Computed values

Crystal; Space group; Case; Functional; Remark; Result
monoclinic La3AsPO; No. 11; -; r2SCAN+rVV10; -; "nearest neighbours (La–O) 2.35 Å; nearest neighbours (La–P) 2.93 Å; nearest neighbours (La–As) 3.09 Å"
Y2Ir2O7; Fd-3m; -; r2SCAN meta-GGA; -; "mean Bader basin volume (Y) 12.1 Å³; mean Bader basin volume (Ir) 12.6 Å³; mean Bader basin volume (O) 11.7 Å³"
tetragonal BeCu2SiS4; No. 121; -; r2SCAN meta-GGA; -; "shear modulus 45 GPa; Young's modulus 117 GPa"
rhombohedral Li2MgPt2Si2 (lithium magnesium platinum silicide); No. 166; -; r2SCAN meta-GGA; -; "unscreened plasma energy of free electrons 6.25 eV; least unscreened plasma energy over polarisations 1.97 eV; lowest plasmon 16.74 eV; plasmonic quality −ε1/ε2 at 633 nm 0.51; sunlight absorbed by an opaque piece 38 %; daylight through a 10 nm film 38 %"
orthorhombic SrCaZnP2 (strontium calcium zinc phosphide); No. 36; -; r2SCAN meta-GGA; -; "energy above hull 62 meV/atom; cohesive energy 3.53 eV/atom; density 3.46 g/cm³"
Ga2AsP(001) [zincblende (100)]/CuCl(100), lattice match 2; -; -; HSE06 hybrid DFT; not checked against measurements; "valence offset (film less substrate) -0.14 eV; conduction offset (film less substrate) -0.73 eV"
monoclinic K2Si2O5 (dipotassium disilicate); No. 9; N at the O position (N(O)), site 4a: 0.18 0.17 0.32; HSE06 hybrid DFT; -; "transition level above valence band (0/-1) 2.34 eV; transition level below conduction band (0/-1) 3.83 eV"
tetragonal AlCuGeTe4; No. 82; electrons; r2SCAN + SOC; The undoped crystal's own electrons and holes change the coefficient by 10 μV/K or more up to 10¹⁸ per cm³ at 300 K, up to 10¹⁹ at 600 K and up to 10²⁰ at 900 K, and the second set's often at heavier doping and lower temperature too. Those values, of which some even have their sign reversed, hang on the gap, and on giving electrons and holes the same relaxation time. r2SCAN usually makes a gap too narrow. HSE06 gives these bands a gap of 0.56 eV; "highest power factor over relaxation time (with a coefficient of at least 100 microvolt per K, 300 K) 2.6 ×10¹⁰ W/(m K² s); highest power factor over relaxation time (with a coefficient of at least 100 microvolt per K, 600 K) 7.9 ×10¹⁰ W/(m K² s); highest power factor over relaxation time (with a coefficient of at least 100 microvolt per K, 900 K) 26 ×10¹⁰ W/(m K² s)"
tetragonal ordered AlAs0.25Sb0.75; No. 115; ε_[100] = +2%, uniaxial; TPSS; -; volume 28.4 Å³/atom
AgAlS2(101)/La2O2Te(103) stack, lattice match 2; -; -; r2SCAN+rVV10; -; "work of separation 0.786 J/m²; shortest distance across 1.75 Å; interface dipole 1.42 eV"
(1 0 -1)-oriented alpha-strontium metasilicate surface; No. 15; O termination above Sr, from the bulk band edges; HSE06 hybrid DFT; -; surface ionization energy 8.00 eV
rhombohedral PtRh3Y3LaSbTe3; No. 160; temperature: 600, bands: hse06, carriers: holes, doping: 19; AMSET without the carriers' screening of phonons (r2SCAN's bands fitted to HSE06's, with spin-orbit coupling); -; "Seebeck coefficient with 10¹⁹ holes per cm³ at 600 K by AMSET 279 μV/K; peak power factor with holes at 600 K by AMSET 34.8 μW/(cm K²); peak power factor with holes at 600 K by AMSET along the best axis 38.2 μW/(cm K²); ratio of the best axis's peak power factor with holes at 600 K by AMSET to the worst axis's at that doping 1.4; peak figure of merit with holes at 600 K for an assumed lattice 1.01"